{"compound": "Co1 Fe1 Ga2", "space_group": "P4/mmm, no. 123", "method": "r²SCAN", "crystal density [g/cm³]": 8.75, "E_hull (compound itself excluded from the hull) [meV per atom]": 128, "crystal binding energy relative to isolated atoms [eV per atom]": 3.83, "electronic DOS g(E_F) [per eV per atom]": 0.34}
{"compound": "a-Te58Ge37In5", "method": "r2SCAN+rVV10", "remark": "a learned potential made the glass", "mass per unit volume [g/cm³]": 5.544, "Young's modulus [GPa]": 26.628, "average CN": 2.917, "avg. bond length [Å]": 2.737, "formation energy [eV per atom]": 0.012}